Within Eliashberg theory (on r²SCAN's linear response, with PBEsol's spin-orbit correction), tetragonal YHfPt6 (space group P4/mmm, #123) is found to have a γ (r2SCAN, with SOC correction if any) of 10.28 mJ/(mol K²), an anisotropic Eliashberg Tc with the r2SCAN functional (incl. SOC correction, if any) of 0.0 K, an electron-phonon coupling constant of 0.19, an isotropic Migdal–Eliashberg critical temperature of 0.0 K, a r2SCAN λ⟨ω²⟩ with spin-orbit correction where applied of 34 meV² and a logarithmic average phonon frequency ω_log in r2SCAN, including any spin-orbit correction of 11.9 meV. rhombohedral FeTi3Sb2(PO4)6 (space group R3, #146) was studied in r²SCAN+U, where its E_form equals -2.48 eV per atom. tetragonal Rb2CdBr2Cl2 (space group I4/mmm, #139) was studied in HSE, where its computed band gap equals 4.11 eV. HfFeGa2 (space group Pnma) was studied in r²SCAN, where its average QTAIM charge of Hf equals 1.36 e, its average QTAIM charge of Fe equals -0.29 e and its average QTAIM charge of Ga equals -0.53 e. tetragonal CaPd2Ga2 (space group I4/mmm, #139) was studied in r²SCAN, where its real permittivity ε′ at 633 nm equals -13 and its ε2 at 633 nm equals 12. tetragonal KSrAsO4·8H2O (space group I41md, #109) was studied in r²SCAN, where its K root mean square displacement (1D RMSD) at 0 K equals 0.062 Å, its Sr root mean square displacement (1D RMSD) at 0 K equals 0.046 Å, its H root mean square displacement (1D RMSD) at 0 K equals 0.137 Å, its As root mean square displacement (1D RMSD) at 0 K equals 0.040 Å and its O root mean square displacement (1D RMSD) at 0 K equals 0.073 Å. orthorhombic Sr3Cu3Zn (space group Cmcm, #63) was studied in r²SCAN, where its C11 equals 69.7 GPa, its C12 equals 24.3 GPa, its C13 equals 33.3 GPa, its C22 equals 58.2 GPa, its C23 equals 23.2 GPa and its C33 equals 53.0 GPa. rhombohedral CeZrV2O6 (space group R3, #146) was studied in HSE, where its maximum absolute local magnetic moment on V (atomic-sphere integration) equals 2.15 μ_B and its maximum absolute local magnetic moment on Ce (atomic-sphere integration) equals 0.94 μ_B.